Simulation summary

Task: estimate the SevenNet-l3i5 (machine-learned potential) result for orthorhombic FeCoNi₂ (#47).
Answer: cell volume V (4 atoms) 44.06 Å³ and volume per atom 11.02 Å³

Task: estimate the r2SCAN result for CaLaIn4 (F-43m).
Answer: volume of the conventional unit cell (Z = 4) 650.2 Å³

Q: What does r2SCAN give for rhombohedral Ga₂Hf₅N₃ (#166)?
A: The cell volume V (hexagonal axes, 30 atoms) is 438.0 Å³.

Q: What does r²SCAN+D3(BJ) give for tetragonal ScVSi (#129)?
A: The cell volume V is 97.51 Å³ and the number of formula units Z is 2.

Q: What does rev-vdW-DF2 give for W4S3Se5 (P3m1)?
A: The conventional cell volume (12 atoms) is 235.0 Å³ and the volume per atom is 19.59 Å³.

Q: What does PET-OMat-S+D3(BJ) (machine-learned potential) give for trigonal YLiSe₂ (#164)?
A: The unit cell volume is 88.52 Å³ and the number of atoms in the cell is 4.

Task: estimate the r2SCAN result for orthorhombic Al₃BC (#62).
Answer: unit-cell volume 241.2 Å³, number of atoms in the cell 20 and volume per atom 12.06 Å³

Task: estimate the r²SCAN+D3(BJ) result for hexagonal BiBa₃N (#194).
Answer: volume of the unit cell (10 atoms) 335.1 Å³

Task: estimate the r²SCAN+D3(BJ) result for hexagonal LuHBr₂ (#194).
Answer: conventional cell volume 167.9 Å³ and number of formula units Z 2

Task: estimate the r²SCAN+rVV10 result for tetragonal K₂LiAlAs₂ (#115).
Answer: unit cell volume 142.4 Å³ and number of formula units Z 1

Task: estimate the r2SCAN result for tetragonal Li₂MgZrO₄ (#119).
Answer: cell volume V 158.6 Å³ and number of atoms in the cell 16

Q: What does r2SCAN give for rhombohedral Ba₂Cu₃RhF₁₂ (#166)?
A: The conventional cell volume (hexagonal axes) is 783.5 Å³ and the number of formula units Z is 3.